First-principles data

Within PBE+D3, TlCl (space group Pm-3m) (remark: D3 may have made this false; of the electrons alone, at long wavelengths) is found to have a refractive index of 2.23 and a birefringence of 0.000. When TlCl (Pm-3m) is measured, the refractive index is 2.25 (printed as n_e). Ba(N3)2 (space group P2_1/m) was studied in RPBE (remark: of the electrons alone, at long wavelengths), where its refractive index equals 1.68 and its birefringence equals 0.305. Within BLYP, Li2TiGeO5 (space group P4/nmm) (remark: of the electrons alone, at long wavelengths) is found to have a refractive index of 1.91 and a birefringence of 0.118.